Compound, Space group, Functional, Result
Al2GaNi5, Cmmm, r²SCAN, Bader partial charge averaged over Ni sites -0.81 e; Bader partial charge averaged over Ga sites 0.13 e; Bader partial charge averaged over Al sites 1.97 e
AlEr, Pbcm, r²SCAN, Bader partial charge averaged over Er sites 1.21 e; Bader partial charge averaged over Al sites -1.21 e